First-principles data

Formula & Symmetry & Case & Method & Remark & Result \\
\hline
La$_{3}$Mn$_{2}$Os$_{3}$O$_{14}$ & C2 & - & r2SCAN+U & - & net magnetisation per magnetic atom with non-collinear spins allowed 0.00 μ_B \\
K$_{2}$BaAcF$_{8}$ & I$\bar{4}$m2 & - & r2SCAN & - & EFG tensor eigenvalue V$_{zz}$ for F 1.83 ×10²¹ V/m²; EFG asymmetry (F) 0.63 \\
Zr$_{2}$V$_{3}$Mo & R$\bar{3}$m & - & r2SCAN & - & CIELAB lightness 84; a* (CIELAB colour) -1; b* 1; CIELAB chroma C* 2 \\
Sr$_{2}$BiV$_{3}$O$_{11}$ & P$\bar{1}$ & electron carriers & HSE06 + spin-orbit coupling & The electrons are so heavy that they may hop rather than move in bands, which the calculation assumes & S (900 K, doping 1e+18 cm⁻³) -781 μV/K; S (900 K, doping 1e+19 cm⁻³) -583 μV/K; S (900 K, doping 1e+20 cm⁻³) -384 μV/K; S (900 K, doping 1e+21 cm⁻³) -178 μV/K \\
HfZr2Si2 & P4/mbm & - & r2SCAN & - & minimum Si–Si interatomic distance 2.46 Å; nearest-neighbour bond length d(Zr–Si) 2.75 Å; nearest-neighbour bond length d(Hf–Si) 2.80 Å \\
Na3CaIn3Cl8 & R-3m & - & r2SCAN+rVV10 & - & formation enthalpy -1.77 eV atom⁻¹ \\
Rh$_{5}$PdAl$_{6}$ & Immm & - & r2SCAN & - & unscreened free-electron (Drude) plasma energy 4.54 eV; smallest eigenvalue of the unscreened plasma frequency tensor 4.26 eV; lowest plasmon excitation energy 19.73 eV; plasmonic quality factor −ε$_{1}$/ε$_{2}$ at 633 nm 0.16; percentage of solar radiation absorbed by an opaque slab 44 %; visible light transmission (VLT) through a 10 nm film 39 % \\
La$_{2}$TaIr$_{4}$Ge$_{3}$ & P$\bar{4}$m2 & - & r2SCAN & - & Ta quadrupolar coupling constant C$_{Q}$ (absolute value) 588 MHz; max. NQR freq. (Ta) 126 MHz \\